Simulation summary

## TaW2Mo (F-43m)
DFT (PBEsol) results
lowest zone-center optical phonon frequency (negative if imaginary): 172.1 1/cm
average distance an electron travels between collisions at 300 K: 20.39 nm

## TiWCo$_6$ (P-6m2, no. 187)
PET-OMat-S (machine-learned potential) results
lowest zone-center optical phonon frequency (negative if imaginary): 116.4 1/cm